DFT results

## Mg2Cd2STe3 [Amm2]
MGGAC results
reciprocal of the direction-averaged inverse hole effective mass: 0.448 m_e

## WAcYO6 [P312]
r²SCAN shifted to the HSE06 gap results
lowest photon energy with direct absorption coefficient α_dir ≥ 1 μm⁻¹: 4.96 eV
theoretical absorption onset energy minus bandgap: 0.27 eV
lowest photon energy with direct absorption coefficient α_dir ≥ 10 μm⁻¹: 5.20 eV
linear absorption coefficient (direct transitions, 589 nm): 0.00 per μm
maximum theoretical PV efficiency for a 0.5-micrometer-thick absorber (direct absorption only): 0.0 %